DFT-r2SCAN gives KAgCl2 (Pmn21, no. 31) a density of 3.47 g cm⁻³, an energy relative to the most stable decomposition products of 26 meV/atom and an energy of cohesion of 2.99 eV per atom.
DFT-PBE gives Rb2SbCl6 (P4/mmm, no. 123) a density of 2.90 g cm⁻³, an energy relative to the most stable decomposition products of -9 meV/atom, an energy of cohesion of 2.81 eV per atom and a DOS at E_F of 0.45 per eV per atom.
DFT-r2SCAN predicts that BiNiSe2 (P4/nmm) has a density of 7.22 g cm⁻³, an energy relative to the most stable decomposition products of 156 meV/atom, an energy of cohesion of 3.20 eV per atom and a DOS at E_F of 0.62 per eV per atom.
r2SCAN+rVV10 gives AgIF4 (I4/mcm, no. 140) a density of 5.34 g cm⁻³, an energy relative to the most stable decomposition products of 82 meV/atom and an energy of cohesion of 2.73 eV per atom.
DFT-PBE predicts that NH3BH3 (Pmn21, no. 31) has a density of 0.70 g cm⁻³, an energy relative to the most stable decomposition products of 32 meV/atom and an energy of cohesion of 3.42 eV per atom. Experiment gives it a density of 0.7799 g/cm³ (orthorhombic (low-temperature), 200 K, from measured cell).
DFT-PBEsol predicts that Na6Si2O7 (R-3, no. 148) has a density of 2.77 g cm⁻³.
DFT-r2SCAN gives VOsSi (Pnma, no. 62) (spin polarisation off) a density of 10.90 g cm⁻³, an energy of cohesion of 6.23 eV per atom and a DOS at E_F of 0.94 per eV per atom.
DFT-PBE gives BaCd2As2 (Pnma, no. 62) a density of 6.07 g cm⁻³, an energy relative to the most stable decomposition products of 38 meV/atom, an energy of cohesion of 2.48 eV per atom and a DOS at E_F of 0.003 per eV per atom.
DFT-r2SCAN gives YRhPb (P-62m, no. 189) a density of 10.14 g cm⁻³, an energy relative to the most stable decomposition products of -88 meV/atom, an energy of cohesion of 4.88 eV per atom and a DOS at E_F of 0.57 per eV per atom.
DFT-r2SCAN gives IrSn2 (Fm-3m, no. 225) a density of 11.06 g cm⁻³, an energy relative to the most stable decomposition products of -45 meV/atom, an energy of cohesion of 4.85 eV per atom and a DOS at E_F of 0.40 per eV per atom.
r2SCAN+U gives CaGdAlTiO6 (Pc, no. 7) a density of 5.68 g cm⁻³ and an energy relative to the most stable decomposition products of 5 meV/atom.
r2SCAN+rVV10 predicts that NiMn2S3 (P63/mcm, no. 193) has a density of 4.58 g cm⁻³, an energy relative to the most stable decomposition products of 59 meV/atom and an energy of cohesion of 4.35 eV per atom.